Simulation summary

We ran DD-RSH-CAM with spin-orbit coupling on LiBiSe2 (lithium bismuth selenide) (R-3m) and found that its theoretical DD-RSH-CAM minimum direct gap minus fundamental gap is 0.00 eV.
We ran DD-RSH-CAM with spin-orbit coupling on Cu2CdSiTeSe3 (Cm) and found that its theoretical DD-RSH-CAM minimum direct gap minus fundamental gap is 0.00 eV.
When In2O(PO4) (P-1) is calculated with DD-RSH-CAM with spin-orbit coupling, the theoretical DD-RSH-CAM minimum direct gap minus fundamental gap is 0.27 eV.
We ran DD-RSH-CAM with spin-orbit coupling on RbSbTeO6 (Imma) and found that its theoretical DD-RSH-CAM minimum direct gap minus fundamental gap is 0.26 eV.